RbNa2PuI6 in R3, no. 146 by r2SCAN+U -> nearest neighbours (Pu–I) 3.12 Å, nearest neighbours (Na–I) 3.18 Å, nearest neighbours (Rb–I) 3.56 Å
Li6AmO6 in R-3m, no. 166 by r2SCAN -> nearest neighbours (Li–O) 1.94 Å, nearest neighbours (Am–O) 2.08 Å
CuSeO4 in C2221, no. 20 by r2SCAN+U -> nearest neighbours (Se–O) 1.64 Å, nearest neighbours (Cu–O) 1.93 Å
Na3Pu2VSe6 in C2/m, no. 12 by r2SCAN -> nearest neighbours (V–Se) 2.70 Å, nearest neighbours (Pu–Se) 2.87 Å, nearest neighbours (Na–Se) 2.97 Å
Rb2RuOs3O12 in R-3m, no. 166 by r2SCAN -> nearest neighbours (Os–O) 1.87 Å, nearest neighbours (Ru–O) 1.94 Å, nearest neighbours (Rb–O) 3.12 Å
Hg3RuO2F6 in P-3m1 by r2SCAN+rVV10 -> nearest neighbours (Ru–F) 1.93 Å, nearest neighbours (Hg–O) 2.06 Å
ZrCoSi2 in Immm, no. 71 by r2SCAN -> nearest neighbours (Co–Si) 2.20 Å, nearest neighbours (Zr–Si) 2.72 Å, nearest neighbours (Zr–Co) 2.91 Å
Ti3Rh2Sn3 in P-62m, no. 189 by r2SCAN -> nearest neighbours (Ti–Rh) 2.75 Å, nearest neighbours (Rh–Sn) 2.78 Å